{"formula": "InAlNSb", "sg": "Cm, #8", "xc": "vdW-DF-cx", "cell volume (16 atoms) [Å³]": 321.3, "volume per atom [Å³]": 20.08}
{"formula": "GeSiO4", "sg": "Cmmm, #65", "xc": "PBEsol+U", "cell volume V [Å³]": 103.5, "number of formula units Z": 2}